{"compound": "hexagonal CaAgAs", "space_group": "P63mc, #186", "method": "r²SCAN", "energy above hull [meV/atom]": 41, "cohesive energy [eV/atom]": 3.47, "density [g/cm³]": 5.58}
{"compound": "triclinic C10H2Cl4F3NO2", "space_group": "P-1, #2", "method": "r²SCAN+rVV10", "energy above hull [meV/atom]": 145, "cohesive energy [eV/atom]": 5.10, "density [g/cm³]": 2.05}
{"compound": "monoclinic Cs3PaSn2Te6", "space_group": "C2/m, #12", "method": "r²SCAN+rVV10", "energy above hull [meV/atom]": 0.0, "cohesive energy [eV/atom]": 3.55, "density [g/cm³]": 5.62, "formation energy with spin-orbit coupling [eV/atom]": -0.956}
{"compound": "rhombohedral cobalt metastannate", "space_group": "R3c, #161", "method": "r²SCAN+U", "energy above hull [meV/atom]": 11, "density [g/cm³]": 6.64, "formation energy with spin-orbit coupling [eV/atom]": -1.658}
{"compound": "orthorhombic V3O5F", "space_group": "Pmn21, #31", "method": "r²SCAN+U", "energy above hull [meV/atom]": 0.0, "density [g/cm³]": 4.53}
{"compound": "monoclinic RbKSiTeS2", "space_group": "C2/m, #12", "method": "r²SCAN+rVV10", "energy above hull [meV/atom]": 27, "cohesive energy [eV/atom]": 3.66, "density [g/cm³]": 2.95, "formation energy with spin-orbit coupling [eV/atom]": -1.117}
{"compound": "monoclinic Tl2TbDySe4", "space_group": "P2/m, #10", "method": "r²SCAN+rVV10", "remark": "4f levels left out", "energy above hull [meV/atom]": 0.0, "density [g/cm³]": 7.62, "formation energy with spin-orbit coupling [eV/atom]": -1.574}
{"compound": "RbBaSb", "space_group": "P63/mmc", "method": "r²SCAN+rVV10", "energy above hull [meV/atom]": 0.0, "cohesive energy [eV/atom]": 2.97, "density [g/cm³]": 4.82, "formation energy with spin-orbit coupling [eV/atom]": -1.019}
{"compound": "SmAg(C2O4)(SO4)·2H2O", "space_group": "P21/c", "method": "r²SCAN+rVV10", "remark": "4f levels left out", "energy above hull [meV/atom]": 39, "density [g/cm³]": 4.02}
{"compound": "triclinic C21H23NO5S", "space_group": "P1, #1", "method": "r²SCAN+rVV10", "energy above hull [meV/atom]": 218, "cohesive energy [eV/atom]": 4.86, "density [g/cm³]": 1.37}
{"compound": "trigonal Na3ScBr6", "space_group": "P-31c, #163", "method": "r²SCAN+rVV10", "energy above hull [meV/atom]": 13, "cohesive energy [eV/atom]": 3.50, "density [g/cm³]": 3.40}
{"compound": "monoclinic La2AlCrS6", "space_group": "P21/c, #14", "method": "r²SCAN", "energy above hull [meV/atom]": 51, "cohesive energy [eV/atom]": 5.08, "density [g/cm³]": 4.42}